With PBEsol, we obtain for ZrNb3Si4 (space group Pmm2, #25) a unit cell volume of 127.4 Å³ and a number of atoms in the cell of 8.